Simulation summary

With AM05, we obtain for CdHfF6 (P4/mmm) (P4/mmm order with 33% unlike pairs) (remark: doubtful: it includes the strain energy of another functional's geometry) an energy relative to the Fm-3m order of 232.9 meV/atom.